Crystal & Symmetry & System & Functional & Remark & Result \\
\hline
Pb$_{2}$Zn$_{5}$S$_{5}$Te$_{2}$ & No. 160 & constrained to the Cd$_{2}$Zn$_{5}$S$_{5}$Te$_{2}$ lattice & DFT (PBEsol) & - & lowest optical phonon at the zone centre (negative if imaginary) -42.60 cm⁻¹ \\
Cr$_{2}$CoIr & No. 25 & - & DFT (r2SCAN) & - & plasma frequency 3.35 eV; rms Fermi velocity 2.89 ×10⁵ m/s; resistivity times mean free path 14.3 ×10⁻¹⁶ Ω m²; lowest plasma frequency 3.31 eV; highest plasma frequency 3.40 eV; resistivity times mean free path along best axis 12.9 ×10⁻¹⁶ Ω m² \\
TiVC$_{2}$ & No. 194 & - & r2SCAN with spin–orbit coupling & - & orbital moments (spins along c, V) -0.009 μB; orbital moments (spins along a, V) -0.003 μB \\
SrLaFeTiO$_{6}$ & No. 216 & - & r2SCAN+U & - & Neel temperature 54 K; mean field temperature 74 K; Curie Weiss temperature -101 K; magnon bandwidth 9.0 meV; fastest magnon speed 6.2 km/s \\
HfNbMo4 & Cmmm & - & DFT (r2SCAN) & - & volume 17 Å³ per atom \\
CH$_{10}$AlFN$_{2}$O$_{6}$P$_{2}$ & No. 63 & chlorine dopant on an oxygen site, on the 8g position, fractional coordinates 0.17, 0.61, 0.25 & r2SCAN+rVV10 with HSE06 band edges & - & zero phonon line (hole capture at charge -1) 4.22 eV; relaxation energy (hole capture at charge -1) 1.57 eV; emission peak if radiative (hole capture at charge -1) 2.65 eV; emission width at 300 K (hole capture at charge -1) 0.90 eV \\
O$_{0.6667}$Si$_{0.3333}$ glass & - & lanthanum dopant on a silicon site, site-averaged, E$_{F}$ at the VBM, relative to dhcp La and elemental Si & DFT (r2SCAN) & the same calculation in HSE06 failed its lab check; a learned potential made the glass & formation energy (charge 0) 2.63 eV; formation energy (charge -1) 4.40 eV \\
Ba$_{2}$MnPt$_{3}$Sn$_{4}$ & No. 115 & - & r2SCAN with spin–orbit coupling & - & magnetic anisotropy constant 0.20 MJ/m³; spin magnetisation 0.18 T \\
amorphous Hf51Al49 oxynitride with 34% N & - & - & DFT (r2SCAN) & a learned potential made the glass & static dielectric constant 16.546 \\
La$_{3}$Ni$_{2}$As$_{2}$N$_{3}$ & No. 139 & - & DFT (r2SCAN) & - & shear modulus 69.7 GPa; Young's modulus 179 GPa; Poisson ratio 0.28; density 7.30 g/cm³; hydrostatic bulk modulus 134 GPa; universal anisotropy index 0.15 \\
CuAuTeSe3 & P21/m & electrons & r2SCAN with spin–orbit coupling & The undoped crystal's own electrons and holes change the coefficient by 10 μV/K or more up to 10¹⁹ per cm³ at 300 K, up to 10²⁰ at 600 K and up to 10²⁰ at 900 K, and the second set's often at heavier doping and lower temperature too. Those values hang on the gap, and on giving electrons and holes the same relaxation time. r2SCAN usually makes a gap too narrow. HSE06 gives these bands a gap of 0.37 eV & Seebeck coefficient at 600 K (doping 1e+18 per cm³) -17 μV/K; Seebeck coefficient at 600 K (doping 1e+19 per cm³) -51 μV/K; Seebeck coefficient at 600 K (doping 1e+20 per cm³) -125 μV/K \\
La(BF4)3 & P63/m & - & DFT (r2SCAN) & - & distance to the next conduction band 0.00 eV; distance to the next valence band 0.00 eV \\
TcAl3 & Immm & - & r2SCAN+rVV10 & the magnetic order is undecided & magnetic moment 0.0 μB per atom \\
Sr$_{2}$InSn$_{6}$ & No. 71 & - & DFT (r2SCAN) & - & permittivity at 633 nm (ε1) 4.4; permittivity at 633 nm (ε2) 25 \\
CaAu$_{2}$Ga$_{5}$ & No. 12 & - & DFT (r2SCAN) & - & formation energy -0.4 eV per atom \\
KGeH3 & P21/m & - & DFT (r2SCAN) & - & energy above hull 0.0 meV/atom; cohesive energy 2.53 eV/atom; density 2.27 g/cm³ \\
LaRh2Zn2B & P4/mmm & - & DFT (r2SCAN) & - & bulk modulus 134 GPa \\
NiSeO3 & Pnma & -3% biaxial strain in the (001) plane & DFT (r2SCAN) & not the ground state; doubtful & electron effective mass 2.26 electron masses \\
Sc6MnP2 & P-62m & - & DFT (r2SCAN) & - & states at the Fermi level per eV per atom of its element (Sc 3d) 0.55; states at the Fermi level per eV per atom of its element (Mn 3d) 0.30; states at the Fermi level per eV per atom of its element (P 3p) 0.044 \\
Na2UBr6 & Fm-3m & - & hybrid DFT (HSE06) & doubtful & density of states within about 0.2 eV of the Fermi level 0.912 states/eV per atom; spin polarisation near the Fermi level 100 % \\
CaCu5-type SrPt$_{5}$ & - & (11$\bar{2}$1) face & r2SCAN+rVV10 & - & surface energy 1.9 J/m² \\
PaHf & No. 123 & - & DFT (r2SCAN) & - & formation energy 0.1 eV per atom \\
Sr2AlSbTe5 & Cmc21 & - & r2SCAN+rVV10 & - & formation energy -1.1 eV per atom \\
Pd$_{2}$CuSn & No. 225 & - & DFT (r2SCAN) & - & wavelength (dip in reflectance) 420 nm; reflectance (dip in reflectance) 26 % \\